Calculated properties

a-Se0.61Sb0.17As0.11S0.11 by r2SCAN+rVV10 (remark: a learned potential made the glass) => mass density ρm 4.53 g/cm³
MoS2 (P-6m2, no. 187), conduction-band electrons by HSE06+SOC => S (900 K, doping 1e+18 cm⁻³) -734 μV K⁻¹, S (900 K, doping 1e+19 cm⁻³) -536 μV K⁻¹, S (900 K, doping 1e+20 cm⁻³) -340 μV K⁻¹, S (900 K, doping 1e+21 cm⁻³) -162 μV K⁻¹
a-O-Sc (40 at.% Sc, balance O), Br_O defect, site-to-site average by DFT-HSE06 (remark: this method missed its lab check; a learned potential made the glass; only 1 of 5 sites gave a value) => +1 → 0 charge transition level above the valence band top, atoms fixed in the relaxed structure of charge state +1 5.43 eV, vertical transition level (+1 → 0), depth below the conduction band minimum 0.24 eV
CrAl5 (R-3c) by DFT-r2SCAN => ⟨ε2^inter⟩ (800–2500 nm) 48
Rb2PdF6 (Fm-3m, no. 225) by DFT-r2SCAN => high-frequency dielectric constant ε∞ 2.27, ionic dielectric constant ε_ion 2.62, refractive index (RI) 1.51, refractive index anisotropy (Δn) 0.000, below-gap reflectance 0.041, electronic polarizability 11.0 Å³ per formula unit
LaCoAl (101) surface (C2/m, no. 12), spin-unpolarized by DFT-r2SCAN => work function φ 3.1 eV
Sc3MnPd2 (Pmmm, no. 47) by DFT-r2SCAN => elastic modulus c11 142 GPa, elastic modulus c12 68.2 GPa, elastic modulus c13 75.4 GPa, elastic modulus c22 152 GPa, elastic modulus c23 67.4 GPa, elastic modulus c33 134 GPa
Ho2Cu2O2SeS (P4mm) by DFT-r2SCAN => energy separation between the two highest valence bands 0.00 eV
LaNiP (P6_3/mmc, no. 194) by DFT-r2SCAN (remark: metallic, and in good metals electrons carry most of the heat) => B/G ratio 2.24, longitudinal sound velocity vL 5.25 km/s, transverse wave speed cT 2.78 km/s, average speed of sound 3.11 km/s, Debye temperature TD 346 K, amorphous limit of the lattice thermal conductivity 0.84 W/(m·K)
PtCo3Ni (R3m, no. 160), uniaxial strain ∥ [010]: -1.5% by HSEsol => D(E) averaged from about 0.2 eV below to about 0.2 eV above EF 0.370 states/eV per atom, DOS spin polarization near EF -34.81 %, maximum site-projected spin moment 2.252 μB, E_strain -28.46 meV/atom, tension-positive uniaxial stress -3.667 GPa
RhCu7 (P-6m2, no. 187), at 5 GPa by GFN1-xTB (tight binding) => V/N 14 Å^3/atom
Mn7GeN2 (P4/mmm, no. 123) by r2SCAN+rVV10 => maximum local magnetic moment 4.05 μB, magnetisation μ0M 0.24 T, unsigned degree of spin polarisation at EF 19 %, energy of the lowest non-ferromagnetic order relative to the ferromagnetic state -123 meV per magnetic atom
Pa6NpN12 (R-3), at 600 K by DFT-r2SCAN => κL along a 4.5 W/(m·K), κL along b 4.5 W/(m·K), lattice thermal conductivity along the c axis 4.9 W/(m·K)
NaMgHg2F8 (C2/m, no. 12) by DFT-HSE06 => largest absolute integrated magnetization in any Hg atomic sphere 0.17 μB
MgPtZn (Imma) by DFT-r2SCAN => elastic modulus c44 71.2 GPa, elastic modulus c55 62.6 GPa, elastic modulus c66 37.6 GPa
ilmenite ZnSnO3, F_O defect, in the growth regime where the defect forms most readily by r2SCAN with HSE06 band edges => defect formation energy at the valence band maximum (q = +1) -2.72 eV, defect formation energy at the valence band maximum (q = 0) 0.62 eV
Zn7SeTe6 (R3m, no. 160) by DFT-r2SCAN => lowest zone-center optical phonon frequency (negative if imaginary) 24.62 1/cm, mean κ_lat (T = 300 K) 10.74 W/(m·K), phonon thermal conductivity perpendicular to the c-axis at room temperature 10.99 W/(m·K), c-axis κ_lat at room temperature 10.24 W/(m·K), orientation-averaged phonon thermal conductivity at room temperature for isotopically pure material 11.09 W/(m·K)
BaPb5ZrO8 (Immm) by DFT-r2SCAN => average electron effective mass 0.25 m_e
γ-CuBr (F-43m) by HSE06+D3 (remark: of the electrons alone, at long wavelengths) => refractive index (RI) 2.07, refractive index anisotropy (Δn) 0.000; vs experiment: refractive index = 2.116 (cubic, at 589 nm)
CaSO4 (Pmn2_1, no. 31) by DFT-r2SCAN => elastic modulus c11 149 GPa, elastic modulus c12 35.2 GPa, elastic modulus c13 46.1 GPa, elastic modulus c22 100 GPa, elastic modulus c23 32.2 GPa, elastic modulus c33 87.0 GPa
Ag2ZnF5 (Cc) by DFT-r2SCAN => spontaneous polarisation 20.2 μC/cm², switching energy barrier ΔE (upper limit) 14.8 meV/atom, upper limit on the intrinsic ferroelectric switching field Esw 16.0 MV/cm, total-energy difference E(nonpolar reference) − E(polar) 14.8 meV/atom
Y2TeS (P6_3/mmc, no. 194) by DFT-r2SCAN => theoretical energy gap 0.0 eV
thiospinel CuRh2S4 by DFT-HSE06 => formation energy -0.6 eV/atom
C5H9Br4FeN2 (P2_1, no. 4) by DFT-HSE06 => theoretical energy gap 3.1 eV
Rb3CrF6 (Fm-3m, no. 225) by r2SCAN+U => formation energy -3.1 eV/atom
CaAuSn (Pnma, no. 62) by DFT-r2SCAN => volume-normalized absorption cross section of a small nanosphere in water (400–700 nm) 15 μm²/μm³, volume-normalized absorption cross section of a small nanosphere in water (700–1350 nm) 6.2 μm²/μm³
WP2 (C2/m), +3% biaxial strain in the (100) plane, other dimensions held by PET-OMat-S (machine-learned potential) => lowest zone-center optical phonon frequency (negative if imaginary) 130.1 1/cm
ZnP (Pbca) by DFT-r2SCAN => electron DOS effective mass 1.2 m_e, effective conduction band density of states (300 K) 3.3e+19 cm⁻³, E_CB2 − E_CB1 0.09 eV, hole eff. mass 0.40 m_e, hole DOS effective mass 0.85 m_e, valence-band effective DOS at room temperature 1.9e+19 cm⁻³
Sc5In2Te2 (Cmce, no. 64) by DFT-r2SCAN => fractional change in magnetic moment per fractional change in volume 0.19, bulk modulus under hydrostatic loading 68.7 GPa
NpCu2Ge2 (I4/mmm, no. 139) by DFT-r2SCAN => imaginary part of the dielectric constant due to interband transitions at 0.5 eV 18, imaginary part of the dielectric constant due to interband transitions at 0.75 eV 30, imaginary part of the dielectric constant due to interband transitions at 1 eV 35, imaginary part of the dielectric constant due to interband transitions at 1.25 eV 28, imaginary part of the dielectric constant due to interband transitions at 1.5 eV 26, imaginary part of the dielectric constant due to interband transitions at 2 eV 18
KAgCeF6 (P-3, no. 147) by r2SCAN+SOC => valence-band spin splitting 0.00 meV, spin-splitting parameter α of the valence band 0.00 eV Å, spin splitting ΔCB 0.00 meV, CB spin-splitting coefficient α 0.00 eV Å
Si3CGe2 (Cm, no. 8), neutral Vac_Si defect (site 2 of 3), vs. pure elements, 36 atoms/cell by DFT-HSE06 (remark: doubtful: it includes the strain energy of another functional's geometry) => energy of formation 3.3 eV